First-principles data

r2SCAN run on K2NdP5O15 in Cc finished: mean atoms-in-molecules (AIM) basin volume for K = 20.7 Å3, mean atoms-in-molecules (AIM) basin volume for Nd = 16.3 Å3, mean atoms-in-molecules (AIM) basin volume for P = 2.9 Å3, mean atoms-in-molecules (AIM) basin volume for O = 16.6 Å3
HSE06 run on AgMo3O6(PO4)2 in P21/m finished: theoretical minimum direct energy gap = 2.35 eV
rev-vdW-DF2 run on WTiS4 in P-6m2, no. 187 finished: mean atomic volume = 18.4 Å^3/atom
r2SCAN run on SnWO4 (tin tungstate) in P2_1/c, no. 14 finished: separation between the self-trapped electron level and the bottom of the conduction band = 1.37 eV, stabilization energy due to electron self-trapping = 0.47 eV, energy gain from electron self-localization on a metal or metalloid atom = 0.47 eV
HSE06+D3(BJ) run on HfSnSe2Te2 in Pm, no. 6 finished: theoretical electronic band gap = 0.00 eV
r2SCAN run on FePt2 in I4/mmm, no. 139 finished: n(Fe 3d) per atom summed over filled states = 6.5, iron 3d band centre (filled states only, Fermi level at zero) = -3.54 eV, n(Pt 5d) per atom summed over filled states = 9.0, platinum 5d band centre (filled states only, Fermi level at zero) = -3.53 eV
r²SCAN+rVV10 run on C14H13CuN3OS in P-1, no. 2 finished: n-type DOS effective mass = 7.7 m0, effective density of states at the conduction band edge at room temperature = 5.4e+20 per cm³, spacing of the two lowest conduction bands in the spin channel of the CBM = 0.00 eV, energy separation to the opposite-spin conduction band minimum = 0.74 eV, effective hole mass = 4.2 m0, m*_DOS,h = 3.6 m0
PET-OMat-S (machine-learned potential) run on Ni2Pt2Al5Si3 in Fmm2, no. 42 finished: mean atomic volume = 15.6 Å^3/atom